crystal & symmetry & functional & result \\
\hline
Ta₂Nb₃C₅ & C2/m & PBEsol & volume of the conventional unit cell 219.7 Å³; number of formula units Z 2 \\
CaYAgSe₃ & Cmcm & PET-MAD-S 1.6+D3(BJ) (machine-learned potential) & volume of the conventional unit cell 577.1 Å³; number of atoms in the cell 24; volume per atom 24.04 Å³ \\
Cs3NaLa2Ru2O12 & P-4m2 & SevenNet-l3i5 (machine-learned potential) & cell volume (20 atoms) 334.8 Å³ \\
ZrAlC2 & P4/mmm & r2SCAN & unit-cell volume (4 atoms) 46.77 Å³ \\
ZrSi₂Nb₂N₅ & R3m & PET-OMAD-S (machine-learned potential) & volume of the conventional unit cell (hexagonal axes) 295.2 Å³; number of formula units Z 3 \\
CuIn₂Si₂N₅ & C2 & r2SCAN & volume of the unit cell (Z = 4) 508.8 Å³ \\
TbCuTe₂ & P3m1 & r2SCANh & unit cell volume (4 atoms) 113.3 Å³; volume per atom 28.32 Å³ \\
WAl₅ & P6₃22 & EAM (force field) & volume of the conventional unit cell 202.6 Å³; number of formula units Z 2 \\
MnCo₂CuInSi & P4/nmm & r2SCAN & volume of the unit cell 162.2 Å³; number of formula units Z 2; volume per atom 13.52 Å³ \\
ordered LaZnIn₀.₅Ga₀.₅ & P3m1 & r2SCAN & unit cell volume (6 atoms) 146.9 Å³ \\
ordered Zr₀.₂₅Ti₀.₇₅O₂ & Cm & PBEsol & cell volume (24 atoms) 302.1 Å³ \\
CuSe₂Cl & P2₁/c & r2SCAN+rVV10 & unit cell volume 372.3 Å³; number of atoms in the cell 16 \\